{"formula": "ZnNa2B6O11", "sg": "C2/c, no. 15", "case": "(110) surface plane, terminated by O over Na, O, B, BO and NaBO2, from the bulk band edges", "xc": "HSE06", "E_vac − E_VBM [eV]": 7.3}